Computed values

orthorhombic vanadium zirconium titanium nitride VZrTi2N2 (Amm2, orthorhombic) by PET-OMAD-S (machine-learned potential) => volume of the unit cell (Z = 2) 149.6 Å³
hexagonal yttrium cadmium germanide YCdGe (P6_3/mmc, hexagonal) by r²SCAN => unit cell volume 133.0 Å³, number of formula units Z 2
rhombohedral intermetallic TaNbV3Al (R3m, rhombohedral) by PET-OMat-S (machine-learned potential) => unit cell volume (hexagonal axes, Z = 3) 275.9 Å³
tetragonal intermetallic TaIrAl2 (I-4m2, tetragonal) by MACE-MPA-0 (machine-learned potential) => unit-cell volume (8 atoms) 122.8 Å³